Task: estimate the DFT-r2SCAN result for Na3Si17 (Fd-3m).
Answer: volumetric mass density 2.28 g/cm^3

Task: estimate the rev-vdW-DF2 result for tungstenite (WS2) (P6_3/mmc).
Answer: volumetric mass density 7.61 g/cm^3 and signed distance to the hull of all other phases (positive above) -893 meV per atom
Measurements on WS2 (P63/mmc) find a density of 7.73 g/cm³.